Simulation summary

| crystal | space group | case | functional | RPBE E_ads(N2, molecular) [eV] |
|---|---|---|---|---|
| Th2SbTe | R-3m | (10-14) surface | RPBE | -0.20 |
| Sc2CoNi2Si | Cmcm | (001) surface | RPBE | -0.71 |
| Ca3Zn4 | Immm | (001) surface | RPBE | -0.16 |